Simulation summary

At the DFT-r2SCAN level, substitutional F on the O site complexed with substitutional Hf on the Al site (F_{O}–Hf_{Al}) in θ-alumina (space group C2/m) shows a transition level above valence band (+2/0) of 3.97 eV, a transition level above valence band (0/-1) of 4.49 eV and a transition level above valence band (-1/-2) of 5.30 eV. According to DFT-HSE06, S on Ga's site in YGaS3 (space group Ama2) (remark: further charges may be stable) has a transition level above valence band (-1/-2) of 2.53 eV, a transition level below conduction band (-1/-2) of 0.32 eV, a transition level above valence band (-2/-3) of 2.81 eV and a transition level below conduction band (-2/-3) of 0.03 eV. According to DD-RSH-CAM, K on Ba's site in BaZn3Sn4O12 (space group Im-3) has a transition level above valence band (+1/-1) of 1.29 eV and a transition level below conduction band (+1/-1) of 2.82 eV. According to r2SCAN with HSE06 band edges, interstitial H in LaCuOS (space group P4/nmm) has a transition level above valence band (+1/-1) of 1.51 eV and a transition level below conduction band (+1/-1) of 1.38 eV. At the DFT-HSE06 level, a Te-on-vanadium antisite (Te_{V}) in LiVO2(TeO3) (space group P212121) shows a transition level above valence band (+1/-1) of 2.17 eV and a transition level below conduction band (+1/-1) of 1.85 eV. According to DFT-HSE06, an Ar interstitial defect (Ar_{i}) in zirconia (ZrO2) (space group P42/nmc) (remark: further charges may be stable) has a transition level above valence band (+4/+2) of 1.67 eV, a transition level below conduction band (+4/+2) of 4.05 eV, a transition level above valence band (+2/0) of 2.21 eV, a transition level below conduction band (+2/0) of 3.51 eV, a transition level above valence band (0/-1) of 5.35 eV and a transition level below conduction band (0/-1) of 0.37 eV. According to r2SCAN+rVV10 with HSE06 band edges, substitutional K on the Ba site (K_{Ba}) in Ba2CaAl2P4 (space group C2/m) has a transition level above valence band (0/-1) of 0.04 eV and a transition level below conduction band (0/-1) of 0.97 eV. At the r2SCAN+rVV10 with HSE06 band edges level, a S-on-Tl antisite (S_{Tl}) in thallium bismuth sulfide (TlBiS2) (space group R-3m) (remark: further charges may be stable) shows a transition level above valence band (+1/0) of 0.83 eV and a transition level below conduction band (+1/0) of 0.00 eV. At the DFT-HSE06 level, Ni on Mg's site in Mg2Al2S5 (space group P-3m1) shows a transition level above valence band (+1/0) of 0.20 eV and a transition level below conduction band (+1/0) of 2.74 eV. At the DD-RSH-CAM level, a Li vacancy (V_{Li}) in K2LiInAs2 (space group Cmce) shows a transition level above valence band (0/-1) of 0.07 eV and a transition level below conduction band (0/-1) of 1.66 eV. According to DFT-HSE06, an O vacancy (V_{O}) in hafnium oxide (HfO2) (space group Pca21) has a transition level above valence band (-1/-2) of 5.52 eV and a transition level below conduction band (-1/-2) of 0.57 eV. At the DFT-HSE06 level, substitutional Mn on the Cd site (Mn_{Cd}) in Cd3O2S (space group Cc) (on the 4a site, fractional coordinates 0.06, 0.23, 0.51) shows a transition level above valence band (+2/+1) of 0.02 eV, a transition level below conduction band (+2/+1) of 1.12 eV, a transition level above valence band (+1/0) of 0.61 eV and a transition level below conduction band (+1/0) of 0.54 eV. At the r2SCAN with HSE06 band edges level, an Ag vacancy (V_{Ag}) in Ag2MgSnS4 (space group I-4) (2c position, (x, y, z) = (0, 0.5, 0.25)) (remark: further charges may be stable) shows a transition level above valence band (0/-1) of 0.20 eV and a transition level below conduction band (0/-1) of 1.73 eV. At the DD-RSH-CAM level, a S vacancy (V_{S}) in SrB2S4 (space group P21/c) (Wyckoff position 4e at (0.37, 0.6, 0.83)) (remark: further charges may be stable) shows a transition level above valence band (+2/0) of 2.12 eV, a transition level below conduction band (+2/0) of 2.36 eV, a transition level above valence band (0/-1) of 2.85 eV, a transition level below conduction band (0/-1) of 1.64 eV, a transition level above valence band (-1/-2) of 4.02 eV and a transition level below conduction band (-1/-2) of 0.47 eV. According to DD-RSH-CAM, the Ag self-interstitial (Ag_{i}) in YAgTe2 (space group P-421m) has a transition level above valence band (+1/0) of 1.49 eV and a transition level below conduction band (+1/0) of 0.02 eV. According to r2SCAN+rVV10 with HSE06 band edges, substitutional Cl on the S site (Cl_{S}) in arsenic monosulfide (AsS) (space group Pbcn) (crystallographic site 8d, x/a = 0.13, y/b = 0.12, z/c = 0.45) (remark: further charges may be stable) has a transition level above valence band (+1/-1) of 0.90 eV and a transition level below conduction band (+1/-1) of 0.31 eV. According to DFT-HSE06, the K self-interstitial (K_{i}) in KMgP3O9 (space group P-6c2) (remark: further charges may be stable) has a transition level above valence band (+1/0) of 5.97 eV and a transition level below conduction band (+1/0) of 1.05 eV. At the DFT-HSE06 level, substitutional Y on the Sr site (Y_{Sr}) in strontium chromate (SrCrO4) (space group I41/a) (remark: further charges may be stable) shows a transition level above valence band (+1/0) of 2.96 eV and a transition level below conduction band (+1/0) of 0.89 eV. According to r2SCAN with HSE06 band edges, a S-on-Zn antisite (S_{Zn}) in ordered Cd0.75Zn0.25S (space group P-43m) has a transition level above valence band (-1/-2) of 2.09 eV and a transition level below conduction band (-1/-2) of 0.24 eV. At the r2SCAN+rVV10 with HSE06 band edges level, the Ca self-interstitial (Ca_{i}) in SrCa2Te3 (space group Immm) (remark: further charges may be stable) shows a transition level above valence band (+2/+1) of 2.18 eV, a transition level below conduction band (+2/+1) of 0.15 eV, a transition level above valence band (+1/0) of 2.29 eV and a transition level below conduction band (+1/0) of 0.04 eV. At the DFT-HSE06 level, substitutional Sr on the Rb site (Sr_{Rb}) in Rb2PdF6 (space group Fm-3m) (remark: further charges may be stable) shows a transition level above valence band (+1/0) of 3.36 eV and a transition level below conduction band (+1/0) of 1.25 eV. According to r2SCAN with HSE06 band edges, a Zn-on-Y antisite (Zn_{Y}) in Y2ZnO4 (space group C2/m) (on the 4i (0.11, 0, 0.45) site) has a transition level above valence band (0/-1) of 1.12 eV and a transition level below conduction band (0/-1) of 3.50 eV. According to DFT-HSE06, Tm on Cs's site in anti-CdCl2-type Cs2O (space group R-3m) (remark: further charges may be stable; 4f levels left out) has a transition level above valence band (+2/+1) of 0.93 eV, a transition level below conduction band (+2/+1) of 1.33 eV, a transition level above valence band (+1/0) of 2.19 eV and a transition level below conduction band (+1/0) of 0.07 eV. According to r2SCAN with HSE06 band edges, a H interstitial defect (H_{i}) in Li4Ca(BO3)2 (space group Pnnm) has a transition level above valence band (+1/-1) of 3.78 eV and a transition level below conduction band (+1/-1) of 2.91 eV.